crystal  space group  theory  result
Rb$_2$WSe$_4$  Pnma  r2SCAN+rVV10  unit-cell volume 922.9 Å³; number of formula units Z 4; volume per atom 32.96 Å³
TiCrMo  Imma  MACE-MPA-0 (machine-learned potential)  unit-cell volume (12 atoms) 181.1 Å³